Calculated properties

RhSiTe [P21/c], (100) surface by r2SCAN -> adsorption energy of whole H2 in r2SCAN -0.23 eV
CaZnSi(10-11) surface [P-6m2] by r2SCAN -> adsorption energy of whole H2 in r2SCAN -0.09 eV